Simulation summary

Compound  Symmetry  Method  Remark  Result
AgMnAlTe₃ (silver manganese aluminum telluride)  Cm  r²SCAN  not the ground state  volume of the conventional unit cell 373.7 Å³; number of atoms in the cell 12
TiV3Ru4  Im-3m  r²SCAN  -  unit-cell volume (16 atoms) 219.7 Å³